We ran HSE06 with r2SCAN's spin-orbit shift on an InOCl/PtO2 van der Waals heterostructure and found that its computed Eg(PtO2) is 3.43 eV and its computed Eg(InOCl) is 4.25 eV. When CdBr2 on GeSe is calculated with HSE06 with r2SCAN's spin-orbit shift, the computed Eg(GeSe) is 1.82 eV and the computed Eg(CdBr2) is 4.38 eV. When a MoSeS/MoSe2 van der Waals heterostructure is calculated with HSE06 with r2SCAN's spin-orbit shift, the computed Eg(MoSe2) is 1.79 eV and the computed Eg(MoSeS) is 1.94 eV. We ran HSE06 with r2SCAN's spin-orbit shift on a W0.5Mo0.5Te2/WSTe van der Waals heterostructure and found that its computed Eg(WSTe) is 1.649 eV and its computed Eg(Mo0.5W0.5Te2) is 1.286 eV. When a MoS2/HfNBr van der Waals heterostructure is calculated with HSE06 with r2SCAN's spin-orbit shift, the computed Eg(HfNBr) is 2.97 eV and the computed Eg(MoS2) is 2.07 eV. We ran HSE06 with r2SCAN's spin-orbit shift on an In2Se3-tet/PtS2 van der Waals heterostructure and found that its computed Eg(PtS2) is 2.621 eV and its computed Eg(In2Se3-tet) is 1.504 eV. When a BiTeCl/phosphorene van der Waals heterostructure is calculated with HSE06 with r2SCAN's spin-orbit shift (remark: unreliable, as it has next to no gap), the computed Eg(phosphorene) is 1.55 eV. We ran HSE06 with r2SCAN's spin-orbit shift on a Sb2Te3/SbI3 van der Waals heterostructure and found that its computed Eg(SbI3) is 2.416 eV and its computed Eg(Sb2Te3) is 0.718 eV. We ran HSE06 with r2SCAN's spin-orbit shift on PtSe2 on WSSe and found that its computed Eg(WSSe) is 1.90 eV and its computed Eg(PtSe2) is 1.74 eV. We ran HSE06 with r2SCAN's spin-orbit shift on a WTeS/HgI2 van der Waals heterostructure and found that its computed Eg(HgI2) is 2.560 eV and its computed Eg(WTeS) is 1.649 eV. We ran HSE06 with r2SCAN's spin-orbit shift on a W0.75Mo0.25Se2/WSTe van der Waals heterostructure and found that its computed Eg(WSTe) is 1.65 eV and its computed Eg(Mo0.25W0.75Se2) is 1.74 eV. We ran HSE06 with r2SCAN's spin-orbit shift on LaOCl on ZrSe2 and found that its computed Eg(ZrSe2) is 1.08 eV and its computed Eg(LaOCl) is 5.90 eV.